DFT results

Formula & Space group & Functional & Result \\
\hline
monoclinic CrTiSe₄ & P2/m & r2SCAN+rVV10 & ⟨q_Bader⟩(Cr) 1.21 e; ⟨q_Bader⟩(Ti) 1.69 e; ⟨q_Bader⟩(Se) -0.73 e \\
orthorhombic NTe₂O₇ & Pnma & r2SCAN+rVV10 & ⟨q_Bader⟩(N) 0.93 e; ⟨q_Bader⟩(Te) 2.51 e; ⟨q_Bader⟩(O) -0.85 e \\
tetragonal BaAg₂GaSn & P4/nmm & r2SCAN meta-GGA & ⟨q_Bader⟩(Ba) 1.29 e; ⟨q_Bader⟩(Ag) -0.54 e; ⟨q_Bader⟩(Ga) -0.04 e; ⟨q_Bader⟩(Sn) -0.18 e \\
Mg2HfRh4Sn & P4/mmm & r2SCAN meta-GGA & ⟨q_Bader⟩(Mg) 1.60 e; ⟨q_Bader⟩(Hf) 1.66 e; ⟨q_Bader⟩(Rh) -1.33 e; ⟨q_Bader⟩(Sn) 0.46 e \\
NdCu4P2 & Pnnm & r2SCAN meta-GGA & ⟨q_Bader⟩(Nd) 1.61 e; ⟨q_Bader⟩(Cu) 0.12 e; ⟨q_Bader⟩(P) -1.04 e \\
monoclinic SrAgVTe₃ & P2₁/m & r2SCAN+rVV10 & ⟨q_Bader⟩(Ag) 0.03 e; ⟨q_Bader⟩(Sr) 1.47 e; ⟨q_Bader⟩(V) 1.17 e; ⟨q_Bader⟩(Te) -0.89 e \\
triclinic RbReH₂Cl₈ & P-1 & r2SCAN+rVV10 & ⟨q_Bader⟩(Rb) 0.89 e; ⟨q_Bader⟩(Re) 2.00 e; ⟨q_Bader⟩(H) 0.36 e; ⟨q_Bader⟩(Cl) -0.45 e \\
orthorhombic Mn₂Pd₃Au₃ & Immm & r2SCAN meta-GGA & ⟨q_Bader⟩(Mn) 1.01 e; ⟨q_Bader⟩(Pd) -0.25 e; ⟨q_Bader⟩(Au) -0.42 e \\
orthorhombic Ca₂Ag₅Al₅ & Pmmm & r2SCAN meta-GGA & ⟨q_Bader⟩(Ca) 1.41 e; ⟨q_Bader⟩(Ag) -1.12 e; ⟨q_Bader⟩(Al) 0.55 e \\
monoclinic MnP₅O₁₅ & P2₁/m & r2SCAN+U+rVV10 & ⟨q_Bader⟩(Mn) 2.15 e; ⟨q_Bader⟩(P) 3.87 e; ⟨q_Bader⟩(O) -1.43 e \\
Ca3Cu4Ga2 & C2/m & r2SCAN meta-GGA & ⟨q_Bader⟩(Ca) 1.37 e; ⟨q_Bader⟩(Cu) -0.77 e; ⟨q_Bader⟩(Ga) -0.51 e \\
La3Ni2 & R-3c & r2SCAN meta-GGA & ⟨q_Bader⟩(La) 0.93 e; ⟨q_Bader⟩(Ni) -1.33 e \\
monoclinic InSn₅Te₆ & C2/m & r2SCAN+rVV10 & ⟨q_Bader⟩(In) 0.64 e; ⟨q_Bader⟩(Sn) 0.68 e; ⟨q_Bader⟩(Te) -0.67 e \\
Sc3Pt4Zn4 & Immm & r2SCAN meta-GGA & ⟨q_Bader⟩(Sc) 1.70 e; ⟨q_Bader⟩(Pt) -1.56 e; ⟨q_Bader⟩(Zn) 0.28 e \\
orthorhombic Sc₃SbP & Pmmn & r2SCAN meta-GGA & ⟨q_Bader⟩(Sc) 1.40 e; ⟨q_Bader⟩(Sb) -1.94 e; ⟨q_Bader⟩(P) -2.24 e \\
Ca3Pt6Si2 & Im-3m & r2SCAN meta-GGA & ⟨q_Bader⟩(Ca) 1.39 e; ⟨q_Bader⟩(Pt) -0.96 e; ⟨q_Bader⟩(Si) 0.92 e \\